Calculated properties

[r2SCAN+rVV10] Cs₃NpBr₆ (P2₁/c, #14): electron density of states mass = 15 m_e, effective density of conduction states at 300 K = 1.5e+21 per cm³, distance to the next conduction band of its spin = 0.00 eV, distance to the conduction bottom of the other spin = 0.78 eV, hole density of states mass = 13 m_e, effective density of valence states at 300 K = 1.2e+21 per cm³
[r2SCAN] PtAuF₆ (P-1, #2): energy above hull = 8 meV/atom, cohesive energy = 3.10 eV/atom, density = 7.55 g/cm³, formation energy with spin-orbit coupling = -1.325 eV/atom
[optB86b-vdW] SiTe (P63mc): barrier to sliding, at the harder gap if there are two = 59.86 meV/Å²
[PET-OMAD-S (machine-learned potential)] Sc₃SnTe₂ (Immm, #71): lowest optical phonon at the zone centre (negative if imaginary) = 60.74 cm⁻¹
[r2SCAN+SOC] Cu2ZnSnTe2Se2 (C2) (remark: The undoped crystal's own electrons and holes change the coefficient by 10 μV/K or more up to 10¹⁹ per cm³ at 300 K, up to 10²⁰ at 600 K and up to 10²⁰ at 900 K, and the second set's often at heavier doping and lower temperature too. Those values, of which some even have their sign reversed, hang on the gap, and on giving electrons and holes the same relaxation time. r2SCAN usually makes a gap too narrow. HSE06 gives these bands a gap of 0.50 eV): undoped Seebeck coefficient (best conducting, 300 K) = -77 μV/K, undoped Seebeck coefficient (best conducting, 600 K) = -70 μV/K, undoped Seebeck coefficient (best conducting, 900 K) = -57 μV/K, undoped Seebeck coefficient (second, 300 K) = -108 μV/K, undoped Seebeck coefficient (second, 600 K) = -83 μV/K, undoped Seebeck coefficient (second, 900 K) = -64 μV/K
[r2SCAN+rVV10] La₃RuBi (P6₃/mmc, #194): interband ε2 (0.5 eV) = 50, interband ε2 (0.75 eV) = 28, interband ε2 (1 eV) = 16, interband ε2 (1.25 eV) = 20, interband ε2 (1.5 eV) = 19, interband ε2 (2 eV) = 22
[r2SCAN] Zr₈Pd₃Ag (P4/mmm, #123): elastic constant (C11) = 200 GPa, elastic constant (C12) = 76.5 GPa, elastic constant (C13) = 105 GPa, elastic constant (C33) = 145 GPa, elastic constant (C44) = 65.1 GPa, elastic constant (C66) = 43.0 GPa
[HSE06] InB3As2SbP (Pm): calculated band gap = 0.0 eV
[LDA] Ni₂Ru₃ (R-3m, #166) (remark: doubtful: it includes the strain energy of another functional's geometry): formation energy = 0.2 eV per atom
[r2SCAN] Cd6Te4SSe (Cm): formation energy = -0.6 eV per atom
[r2SCAN with HSE06 band edges] BaMgO2 (P4/nmm), Al on Mg's site: transition level above valence band (+1/0) = 4.17 eV, transition level below conduction band (+1/0) = 0.02 eV
[HSE12s] MoRu₂IrAl₂ (I4mm, #107) (remark: doubtful): energy of mixing from MoIr3Al2 and MoRu3Al2 in the P4/mmm structure = -18.08 meV/atom
[vdW-DF-C09] KPtF₆ (R-3m, #166), strontium-on-potassium substitution (Sr(K)), dopant: Sr, 12.5%: density of states within about 0.4 eV of the Fermi level = 0.868 states/eV per atom
[LDA] Sc₂Hf₂O₇ (Fd-3m, #227) (remark: doubtful: it includes the strain energy of another functional's geometry): formation energy = -3.7 eV per atom
[r2SCAN+U] Ba2FeInO5 (Cmc21), at 300 K: lattice thermal conductivity = 2.4 W/(m K), isotopically pure lattice thermal conductivity = 2.4 W/(m K), lattice thermal conductivity in 100 nm grains = 1.9 W/(m K), lattice thermal diffusivity = 1.1 mm²/s, isochoric heat capacity = 2.20 MJ/(m³ K), heat capacity weighted anharmonic linewidth percent of frequency = 3.8
[r2SCAN+rVV10] La₃YSb₂ (Immm, #71): interband ε2 (3 eV) = 9.6, interband ε2 (5 eV) = 8.6
[r2SCAN] Mn₂PdPt₅ (Pbam, #55): field gradient Vzz (Mn) = -0.18 ×10²¹ V/m², field gradient's asymmetry (Mn) = 0.76, quadrupole coupling size (Mn) = 1.44 MHz, highest NQR line (Mn) = 0.396 MHz, field gradient's asymmetry (Pd) = 0.48
[r2SCAN] ZnInGaO4 (Cmcm), at 300 K: frequency below which heat is carried (50%) = 74 cm-1, frequency below which heat is carried (90%) = 189 cm-1
[r2SCAN] HfTiCAs (P-3m1, #164): states at the Fermi level = 0.60 per eV per atom
[r2SCAN] TbVO₂(SeO₃)₂ (P2₁/m, #11) (remark: 4f levels left out): energy above hull = 0.0 meV/atom, density = 5.25 g/cm³
[r2SCAN with HSE06 band edges] antifluorite Mg₂C, hydrogen interstitial defect (Hᵢ), optimal growth conditions for forming the defect (remark: further charges may be stable): formation energy with Fermi level at valence band top (charge +1) = 0.01 eV, formation energy with Fermi level at valence band top (charge -1) = 2.74 eV
[HSE06] cubic In₂O₃, hafnium-zinc pair (Hf(In)–Zn(In)): binding energy (positive if they attract) (Hf_In(+1) + Zn_In(0) → Hf_In–Zn_In(+1)) = 0.14 eV, binding energy (positive if they attract) (Hf_In(+1) + Zn_In(-1) → Hf_In–Zn_In(0)) = 0.48 eV
[r2SCAN] PdGaSn (F-43m, #216): states at the Fermi level = 0.33 per eV per atom
[r2SCAN+rVV10] CrV₂S₆ (P2/c, #13): nearest neighbours (V–S) = 2.22 Å, nearest neighbours (Cr–S) = 2.36 Å